First-principles data

Q: What does r²SCAN give for a pair made of a native O interstitial and Si at the Zr position in monoclinic ZrO<sub>2</sub> (remark: the host may rearrange around Si_Zr–O_i(+2))?
A: The (+2/+1) defect level above the top of the valence band is -0.01 eV.

Task: estimate the GGA-PBEsol result for Heusler AlRh<sub>2</sub>Mn.
Answer: lowest zone-centre optic mode frequency (negative when imaginary) 198.6 1/cm

Q: What does r²SCAN+U give for Ca5FeO6 (C2/m)?
A: The m<sub>e</sub>* (16° from [100]) is 0.75 m0, the electron effective mass m<sub>e</sub>* along the b direction is 1.1 m0 and the m<sub>e</sub>* at 16° from the ab-plane normal is 1.5 m0.

Task: estimate the r²SCAN+rVV10 shifted to the HSE06 gap result for C5H11F3N2 (P-1).
Answer: direct absorption onset at α = 1 μm⁻¹ 5.94 eV, calculated optical absorption onset relative to E<sub>g</sub> 0.05 eV, direct absorption onset at α = 10 μm⁻¹ 6.05 eV, direct absorption coefficient at 589 nm 0.00 per μm and ideal solar cell efficiency for a 0.5 μm thick absorber with direct absorption only 0.0 %

Q: What does r²SCAN+rVV10 give for monoclinic C<sub>16</sub>H<sub>13</sub>ClOS (#9)?
A: The effective mass of electrons along the crystallographic c axis is 4.0 m0 and the electron effective mass m<sub>e</sub>* along the b direction is 4.3 m0.

Task: estimate the HSE06 + SOC result for holes in ScTaO4 (C2/c).
Answer: Seebeck coefficient S at T = 900 K and doping concentration 1e+18 cm⁻³ 808 μV/K, Seebeck coefficient S at T = 900 K and doping concentration 1e+19 cm⁻³ 610 μV/K, Seebeck coefficient S at T = 900 K and doping concentration 1e+20 cm⁻³ 412 μV/K and Seebeck coefficient S at T = 900 K and doping concentration 1e+21 cm⁻³ 218 μV/K

Q: What does HSE give for N at the O position in orthorhombic Ga<sub>2</sub>ZnO<sub>4</sub> (#74) (site multiplicity 8, Wyckoff letter i, coordinates 0.24, 0.25, 1.0)?
A: The (0/-1) defect level above the top of the valence band is 1.63 eV and the (0/-1) defect level below the bottom of the conduction band is 1.74 eV.

Q: What does r²SCAN+rVV10 give for tetragonal Ca<sub>2</sub>K<sub>2</sub>CsCl<sub>7</sub> (#139)?
A: The effective mass of conduction electrons within the a–b plane is 0.47 m0 and the effective mass of electrons along the crystallographic c axis is 0.50 m0.

Q: What does r²SCAN give for hexagonal In<sub>3</sub>Pt<sub>2</sub>RhMg<sub>3</sub> (#189)?
A: The bulk elastic modulus is 81 GPa.

Task: estimate the r²SCAN with HSE06 band edges result for Zn/SiO<sub>2</sub> (remark: a learned potential made the glass; doubtful).
Answer: hole Schottky barrier 5.127 eV

Q: What does HSE give for Zn at the Ge position in O<sub>0.6667</sub>Ge<sub>0.3333</sub> glass (averaged over sites) (remark: this method missed its lab check; a learned potential made the glass)?
A: The vertical level position in the gap measured from E<sub>V</sub>, charge change -1 to -2 is 4.74 eV, the E<sub>CBM</sub> − ε<sub>vert</sub>(-1→-2) is 0.49 eV, the vertical level position in the gap measured from E<sub>V</sub>, charge change -2 to -1 is 1.75 eV and the E<sub>CBM</sub> − ε<sub>vert</sub>(-2→-1) is 3.46 eV.

Q: What does MS-B86bl give for P at the N position (6-fold site) in wurtsalt ZrZnN<sub>2</sub> (substitution level 1/18) (remark: doubtful: it includes the strain energy of another functional's geometry)?
A: The substitution energy is 0.88 eV.

Q: What does HSE06 + SOC give for holes in diaspore (AlO(OH)) (Pnma)?
A: The Seebeck coefficient S at room temperature and doping concentration 1e+18 cm⁻³ is 641 μV/K, the Seebeck coefficient S at room temperature and doping concentration 1e+19 cm⁻³ is 444 μV/K, the Seebeck coefficient S at room temperature and doping concentration 1e+20 cm⁻³ is 250 μV/K and the Seebeck coefficient S at room temperature and doping concentration 1e+21 cm⁻³ is 91 μV/K.

Task: estimate the r²SCAN result for tetragonal CrTa<sub>2</sub>Ti (#123).
Answer: Néel temperature 138 K, mean-field transition temperature T<sub>MF</sub> 178 K, Weiss constant θ 156 K and magnon energy bandwidth 215 meV

Q: What does PET-OMat-S (machine-learned potential) give for cubic CuRuAl<sub>2</sub> (#225) (in the unit cell of Ti<sub>2</sub>RuCu)?
A: The lowest zone-centre optic mode frequency (negative when imaginary) is 114.5 1/cm.

Q: What does HSE give for orthorhombic Ag<sub>2</sub>BaSe<sub>2</sub> (#62)?
A: The calculated minimum direct band gap is 1.14 eV and the calculated energy gap including spin-orbit interaction is 1.11 eV.

Q: What does r²SCAN give for Mn4NiPt5 (Pmmm)?
A: The net magnetic moment μ is 0.00 μB per atom.

Task: estimate the r²SCAN result for Sr3Zn2In2 (C2/m).
Answer: mean atoms-in-molecules (AIM) basin volume for Sr 22.7 Å3, mean atoms-in-molecules (AIM) basin volume for Zn 28.6 Å3 and mean atoms-in-molecules (AIM) basin volume for In 46.1 Å3

Task: estimate the r²SCAN result for orthorhombic FeNb<sub>2</sub>Hf (#63).
Answer: Hf atomic magnetic moment μ(Hf) -0.03 μ_B, Nb atomic magnetic moment μ(Nb) -0.10 μ_B and Fe atomic magnetic moment μ(Fe) 0.99 μ_B

Q: What does r²SCAN give for the (001) surface of YPdAl (Pnma) (ending in Y over Pd)?
A: The outward shift δz of outer Y atoms with respect to mid-slab is -0.07 Å.

Q: What does r²SCAN give for tetragonal InTiPd<sub>2</sub> (#123)?
A: The Pd 4d orbital occupancy per atom is 9.3, the DOS-weighted average of E − E<sub>F</sub> over occupied Pd 4d states is -3.63 eV, the Ti 3d orbital occupancy per atom is 2.7, the DOS-weighted average of E − E<sub>F</sub> over occupied Ti 3d states is -2.36 eV, the In 5s orbital occupancy per atom is 1.1 and the DOS-weighted average of E − E<sub>F</sub> over occupied In 5s states is -6.17 eV.

Task: estimate the r²SCAN+rVV10 result for C8H8N6O12 (P-1).
Answer: N 2p orbital occupancy per atom 2.2 and occupied N 2p band center relative to the valence band maximum -6.30 eV

Q: What does r²SCAN give for cubic AlScF<sub>6</sub> (#225)?
A: The V<sub>zz</sub> at the Sc nucleus is 0.00 ×10²¹ V/m², the V<sub>zz</sub> at the Al nucleus is 0.00 ×10²¹ V/m², the V<sub>zz</sub> at the F nucleus is 9.30 ×10²¹ V/m² and the quadrupole asymmetry parameter for fluorine is 0.00.

Task: estimate the r²SCAN+rVV10 result for hexagonal CaTe (#194).
Answer: nearest-neighbour Ca–Te distance 3.19 Å